Calculations on NpLiKTe₃ [P2₁/m, #11] with r2SCAN+rVV10 yield a K-site V_zz of 0.40 ×10²¹ V/m², a potassium electric field gradient (EFG) asymmetry parameter of 0.77, a modulus of the potassium nuclear quadrupole coupling e²Qq/h of 0.577 MHz, a maximum potassium nuclear quadrupole resonance (NQR) frequency of 0.316 MHz, a Li-site V_zz of 0.029 ×10²¹ V/m² and a lithium electric field gradient (EFG) asymmetry parameter of 0.94.

Calculations on Ni₆Sc₁₂P [Im3̄, #204] with DFT (r2SCAN) yield a Sc-site V_zz of -2.82 ×10²¹ V/m², a scandium electric field gradient (EFG) asymmetry parameter of 0.90, a modulus of the scandium nuclear quadrupole coupling e²Qq/h of 15.0 MHz, a maximum scandium nuclear quadrupole resonance (NQR) frequency of 2.93 MHz, a Ni-site V_zz of -8.97 ×10²¹ V/m² and a nickel electric field gradient (EFG) asymmetry parameter of 0.85.

Calculations on ordered K₂AuSb₀.₅P₀.₅ [Amm2, #38] with r2SCAN+rVV10 yield a Sb-site V_zz of -14.2 ×10²¹ V/m², an antimony electric field gradient (EFG) asymmetry parameter of 0.14, a modulus of the antimony nuclear quadrupole coupling e²Qq/h of 187 MHz, a maximum antimony nuclear quadrupole resonance (NQR) frequency of 55.7 MHz, a P-site V_zz of -3.58 ×10²¹ V/m² and a phosphorus electric field gradient (EFG) asymmetry parameter of 0.17.

Calculations on Mg₂Th [Fd3̄m, #227] with DFT (r2SCAN) yield a Th-site V_zz of 0.00 ×10²¹ V/m², a Mg-site V_zz of 0.87 ×10²¹ V/m², a magnesium electric field gradient (EFG) asymmetry parameter of 0.00, a modulus of the magnesium nuclear quadrupole coupling e²Qq/h of 4.19 MHz and a maximum magnesium nuclear quadrupole resonance (NQR) frequency of 1.26 MHz.